Crystal & Symmetry & System & Method & Result \\
\hline
ZrPt4Al3 & R-3m, No. 166 & - & r2SCAN & hyperbolic bandwidth 0.00 eV; mean ε2 over 800–2500 nm (interband only, no Drude term) 41 \\
Y2Al2Sn & Cmmm, No. 65 & - & r2SCAN & mean atoms-in-molecules (AIM) basin volume for Y 17.5 Å3; mean atoms-in-molecules (AIM) basin volume for Al 22.7 Å3; mean atoms-in-molecules (AIM) basin volume for Sn 34.6 Å3 \\
InGa4AlP6 & C2 & Mg substituting for In, 1 in 4 & r2SCAN & substitution energy E_sub 0.4 eV \\
RhPdCu3 & Cm, No. 8 & - & r2SCAN & optical absorption per unit volume of a small spherical particle in water between 400 and 700 nm 16 μm²/μm³; optical absorption per unit volume of a small spherical particle in water between 700 and 1350 nm 3.1 μm²/μm³ \\
Au6In2Ge & C2/m, No. 12 & - & PBEsol & D_calc 14.88 g/cm³; average distance from each atom to its closest neighbor 2.831 Å; lattice parameter a 4.934 Å; cell length b 15.68 Å; c lattice constant 4.912 Å; angle between the a and c axes of the conventional cell 119.4 deg \\
AgGaTeSe & Cc, No. 9 & - & r2SCAN and r2SCAN+rVV10 & RI for light linearly polarised in the direction θ = 61° (from z), φ = 180° (from x) 2.970; refractive index n_b (E ∥ b) 2.980; RI for light linearly polarised in the direction θ = 29° (from z), φ = 0° (from x) 3.000 \\
La4SbP2S & P2/m, No. 10 & - & PBEsol & θ_D from elastic constants 294.9 K \\
Ba2GeTe2Se2 & P2_1/m, No. 11 & F incorporated on the Te sublattice, site 2e at 0.61 0.25 0.91, in the growth that favours it most & r2SCAN+rVV10 with HSE06 band edges & formation energy for E_F in the middle of the band gap 1.46 eV \\